DFT results

According to HSE06, Rb2AgBiI6 (Fm-3m, no. 225) has a unit cell volume of 1780 Å³, a number of formula units Z of 4 and a volume per atom of 44.51 Å³.
At the PBEsol level, MgYCu2 (Fm-3m) shows a unit cell volume (16 atoms) of 282.3 Å³.
At the PET-OMAD-S (machine-learned potential) level, AgSrAs (P42/mmc) shows a unit cell volume of 184.7 Å³, a number of atoms in the cell of 6 and a volume per atom of 30.78 Å³.
According to r2SCAN+rVV10, beta-AuSe (C2/m) has a unit cell volume of 187.4 Å³ and a number of atoms in the cell of 8.
At the PET-OMat-S (machine-learned potential) level, RuO2 (ruthenium dioxide) (P4_2/mnm, no. 136) shows a unit cell volume of 63.69 Å³, a number of formula units Z of 2 and a volume per atom of 10.62 Å³.
According to PBEsol, B2 yttrium antimonide has a unit cell volume of 52.62 Å³ and a number of formula units Z of 1.
At the PBEsol level, Co4InNi (P-6m2) shows a unit cell volume of 73.11 Å³ and a number of atoms in the cell of 6.
At the MACE-MPA-0 (machine-learned potential) level, C15 TaV2 (Fd-3m) shows a unit cell volume (24 atoms) of 363.4 Å³.
At the SCAN level, CdO (cadmium oxide) (Fm-3m, no. 225) shows a unit cell volume of 103.8 Å³ and a number of formula units Z of 4.
At the PBEsol level, NbAu2 (Cmcm, no. 63) shows a unit cell volume (Z = 4) of 203.1 Å³ and a volume per atom of 16.93 Å³.
At the SevenNet-l3i5 (machine-learned potential) level, rock-salt RbBr (Fm-3m) shows a unit cell volume (8 atoms) of 349.6 Å³.
According to r2SCAN, YCu3(OH)6Cl3 (P-3m1, no. 164) has a unit cell volume (19 atoms) of 221.3 Å³ and a volume per atom of 11.65 Å³.
At the HSEsol level, D022 NbAl3 (I4/mmm) shows a unit cell volume of 123.9 Å³ and a number of atoms in the cell of 8.
According to PET-OMAD-S (machine-learned potential), Sn3Si2 (R3m, no. 160) has a unit cell volume (hexagonal axes) of 850.2 Å³ and a number of formula units Z of 6.
According to r2SCAN, W6RuC7 (P-6, no. 174) has a unit cell volume of 144.5 Å³ and a number of atoms in the cell of 14.
According to r2SCAN, Li2C2N2TeSe (P3m1, no. 156) has a unit cell volume (16 atoms) of 416.3 Å³.
According to HSE06, Sr2MgAg (R3m, no. 160) has a unit cell volume (hexagonal axes) of 475.5 Å³, a number of formula units Z of 3 and a volume per atom of 39.63 Å³.
At the r2SCAN level, ordered Sn0.25Si0.75 (R3m, no. 160) shows a unit cell volume (hexagonal axes) of 565.1 Å³ and a number of atoms in the cell of 24.
At the SevenNet-0 (machine-learned potential) level, SrCaZr2O6 (I-42m, no. 121) shows a unit cell volume of 279.4 Å³ and a number of atoms in the cell of 20.
At the HSE06 level, Ag2SiSSe2 (Cmc21) shows a unit cell volume of 568.4 Å³, a number of formula units Z of 4 and a volume per atom of 23.68 Å³.
At the PBEsol level, GaAlP2 (Pmc2_1, no. 26) shows a unit cell volume of 162.4 Å³ and a number of formula units Z of 2.
At the PET-OMat-S (machine-learned potential) level, Zn3HgS4 (P-43m, no. 215) shows a unit cell volume of 173.9 Å³ and a number of formula units Z of 1.
At the r2SCAN level, Na3V6N11 (P4bm, no. 100) shows a unit cell volume (Z = 2) of 555.9 Å³.
According to GFN1-xTB (tight binding), ZrSe2 (zirconium diselenide) (P4_2/nmc, no. 137) has a unit cell volume (6 atoms) of 143.1 Å³ and a volume per atom of 23.85 Å³.